First-principles data

compound & symmetry & method & remark & total magnetic moment per formula unit [μB] \\
\hline
AgCTi2 & No. 194 & r2SCAN & the magnetic order is undecided & 0.55 \\
MnS2Zn & No. 8 & PBEsol+U & - & 0.00 \\
VTeF2 & P4/mmm & LDA+U & not the ground state & 1.82 \\
BiLa4S3 & No. 139 & r2SCAN+rVV10 & - & 0.00 \\
Al4Ni5Si6 & No. 139 & r2SCAN & - & 0.00 \\
alpha-quartz germanium dioxide & - & r2SCAN & - & 0.00 \\
SrFeCO2 & P4/mmm & RPBE & another spin order may be lower & 1.76 \\
Nb6MoCo5 & Immm & PBEsol & another spin order may be lower & 7.71 \\
Na4PdS3 & No. 71 & optB86b-vdW & - & 0.00 \\
Fe3GaO6 & No. 33 & r2SCAN+U & - & 5.0 \\
Ir2Cu3 & R-3m & r2SCAN & - & 0.00 \\
Be2Co & No. 139 & r2SCAN & - & 0.00 \\